Calculated properties

Formula & Symmetry & Method & Result \\
\hline
GdGaO2 & P2_1, No. 4 & DFT-r2SCAN & unit-cell volume 1094 Å³; number of formula units Z 18; volume per atom 15.20 Å³ \\
PdAu & R-3m & SevenNet-l3i5 (machine-learned potential) & unit-cell volume (hexagonal axes) 100.6 Å³; number of atoms in the cell 6; volume per atom 16.77 Å³ \\
BaCaSn & Pnma & DFT-HSE06 & unit-cell volume (12 atoms) 460.3 Å³; volume per atom 38.36 Å³ \\
Nb11W & Immm, No. 71 & DFT-r2SCAN & unit-cell volume (24 atoms) 427.5 Å³ \\
NiCu5 & P-3m1, No. 164 & DFT-PBEsol & unit-cell volume (Z = 1) 66.87 Å³ \\
BaMgGe & Pnma, No. 62 & mBEEF & unit-cell volume 343.4 Å³; number of atoms in the cell 12 \\
half-Heusler LiMgSb & F-43m & PET-OMAD-S (machine-learned potential) & unit-cell volume 286.6 Å³; number of atoms in the cell 12 \\
Na2Fe2OSe2 & I4/mmm & PET-OMat-S (machine-learned potential) & unit-cell volume (14 atoms) 259.8 Å³ \\
VO2 & Pbcn, No. 60 & DFT-r2SCAN & unit-cell volume 116.7 Å³; number of formula units Z 4 \\
CrSb2 & Pnnm & vdW-DF2 & unit-cell volume 156.7 Å³; number of formula units Z 2 \\
Ni3O4 & Cmmm, No. 65 & r2SCANh & unit-cell volume 136.6 Å³; number of atoms in the cell 14 \\
Bi4YIn3O12 & P1 & DFT-PBEsol & unit-cell volume (20 atoms) 285.0 Å³ \\
β-acetonitrile (C2H3N) & Cmc21 & PBEsol+D3(BJ) & unit-cell volume (24 atoms) 214.8 Å³ \\
ordered Cd0.5Mg0.5Te & P3m1, No. 156 & MACE-MPA-0+D3(BJ) (machine-learned potential) & unit-cell volume 136.9 Å³; number of atoms in the cell 4 \\
LuHBr & R-3m & r2SCAN+rVV10 & unit-cell volume (hexagonal axes, Z = 6) 333.9 Å³ \\
double perovskite La2ZnPtO6 & - & DFT-HSE06 & unit-cell volume (20 atoms) 251.8 Å³ \\
Nb2N & P-3m1, No. 164 & DFT-PBEsol & unit-cell volume 40.33 Å³; number of atoms in the cell 3 \\
Co3Rh & Fm-3m, No. 225 & DFT-r2SCAN & unit-cell volume 192.5 Å³; number of atoms in the cell 16; volume per atom 12.03 Å³ \\
Ga3PAs2 & P6_3mc, No. 186 & GFN1-xTB (tight binding) & unit-cell volume 281.4 Å³; number of atoms in the cell 12 \\
PtNiO4 & C2/m, No. 12 & rev-vdW-DF2 & unit-cell volume (12 atoms) 132.0 Å³ \\
Hf2TaSe3Te3 & P1, No. 1 & rVV10 & unit-cell volume 249.4 Å³; number of atoms in the cell 9; volume per atom 27.71 Å³ \\
InGa3NAs3 & Pm, No. 6 & DFT-PBEsol & unit-cell volume 163.8 Å³; number of atoms in the cell 8; volume per atom 20.47 Å³ \\
ordered SnS0.2Se0.8 & R-3m, No. 166 & PET-OMAD-S (machine-learned potential) & unit-cell volume (hexagonal axes, 30 atoms) 772.2 Å³ \\
Li2Cu2HfSe4 & Pban, No. 50 & DFT-PBE & unit-cell volume 408.6 Å³; number of atoms in the cell 18 \\